Simulation summary

| crystal | symmetry | theory | remark | result |
|---|---|---|---|---|
| Hf2ZrIn4 | P4/mbm | r²SCAN | - | conventional cell volume 326.3 Å³; number of formula units Z 2; volume per atom 23.31 Å³ |
| magnesium tin oxide (MgSnO3) | Cmcm | PBEsol | - | cell volume (20 atoms) 217.2 Å³ |
| Ti-Ta-Al compound TiTaAl6 | C2/m | r²SCAN | - | unit cell volume 249.9 Å³; number of formula units Z 2 |
| Mg3TeO6 | R-3 | r²SCAN | - | cell volume V (hexagonal axes) 661.2 Å³; number of atoms in the cell 60 |
| BaOsSbO6 | P312 | r²SCAN | - | unit cell volume (Z = 1) 140.9 Å³ |
| BaOsPF | P4/nmm | r²SCAN | - | conventional cell volume 156.9 Å³; number of formula units Z 2 |
| MgHfB4 | Immm | r²SCAN | - | conventional cell volume (Z = 2) 117.4 Å³; volume per atom 9.780 Å³ |
| barium nickel uranium sulfide (Ba2Ni2US5) | C2/m | r²SCAN | - | unit-cell volume 453.6 Å³; number of atoms in the cell 20 |
| Yb2ScInO | P4/mmm | BEEF-vdW | - | cell volume V (5 atoms) 103.0 Å³ |
| ruthenium oxide (Ru3O4) | Pmn21 | r²SCAN | - | cell volume 776.3 Å³; number of atoms in the cell 70; volume per atom 11.09 Å³ |
| barium tin sulfide (BaSnS3) | Pnma | HSE06 | - | volume of the conventional unit cell (Z = 4) 494.2 Å³ |
| tin iodide (SnI2) | I41/amd | r2SCAN+rVV10 | - | cell volume (Z = 4) 493.3 Å³; volume per atom 41.11 Å³ |
| strontium tungsten sulfide (Sr3WS6) | C2/m | SevenNet-0 (machine-learned potential) | - | cell volume 515.0 Å³; number of formula units Z 2 |
| Hg2MgSe2Te | Immm | PBEsol | - | unit cell volume (Z = 2) 284.6 Å³ |
| magnesium vanadium oxide (Mg3VO4) | Cmmm | PBEsol | - | conventional cell volume (16 atoms) 149.7 Å³ |
| yttrium nickel silicide (Y4Ni3Si) | Pmm2 | r²SCAN | - | volume of the conventional unit cell 166.1 Å³; number of formula units Z 1; volume per atom 20.76 Å³ |
| platinum germanide (Pt3Ge2) | Cmcm | r²SCAN | - | unit cell volume 323.6 Å³; number of formula units Z 4 |
| hexagonal Nb5Si3 | - | r²SCAN | - | unit cell volume 259.7 Å³; number of formula units Z 2 |
| In2Ga | P-62m | r²SCAN | - | unit cell volume 214.5 Å³; number of formula units Z 3 |
| Pt-Pd-Sn compound PtPdSn4 | P4/mmm | HSE06 | - | unit cell volume 135.9 Å³; number of atoms in the cell 6; volume per atom 22.65 Å³ |
| barium magnesium arsenide (BaMg2As2) | C2/m | LDA | - | cell volume 257.1 Å³; number of formula units Z 2; volume per atom 25.71 Å³ |
| Cs2KZrOF5 | I4mm | r²SCAN | - | unit cell volume 401.4 Å³; number of atoms in the cell 20; volume per atom 20.07 Å³ |
| cerium cadmium mercury oxide (Ce2CdHgO6) | R32 | CHGNet 0.3.0+D3(BJ) (machine-learned potential) | - | cell volume V (hexagonal axes, 30 atoms) 462.9 Å³ |
| W2GeSi3 | Cmmm | PBEsol | - | unit cell volume 329.7 Å³; number of atoms in the cell 24 |
| titanium indium nitride (Ti2InN) | P63/mmc | PBEsol | - | volume of the conventional unit cell (Z = 2) 112.2 Å³ |
| Cu2ZnSnS4 | P-42c | r²SCAN | - | unit-cell volume (Z = 2) 317.2 Å³ |
| V-Mo-W compound V6MoW3 | Amm2 | PBEsol | - | volume of the conventional unit cell (20 atoms) 278.1 Å³; volume per atom 13.91 Å³ |
| Mn3Ni2IrSi6 | C2/m | r2SCAN+rVV10 | - | volume of the conventional unit cell 264.5 Å³; number of formula units Z 2 |
| SbO2 | Fm-3m | PBEsol | - | volume of the conventional unit cell 143.7 Å³; number of atoms in the cell 12; volume per atom 11.97 Å³ |
| europium nickel silicide (EuNiSi2) | Cmcm | PBEsol | not the ground state | unit cell volume (Z = 4) 265.8 Å³ |
| Ag-Au compound Ag5Au2 | C2/m | PET-OMat-S (machine-learned potential) | - | unit cell volume (14 atoms) 250.1 Å³ |
| Pt8InAl2 | C2/m | r²SCAN | - | unit-cell volume (22 atoms) 339.0 Å³; volume per atom 15.41 Å³ |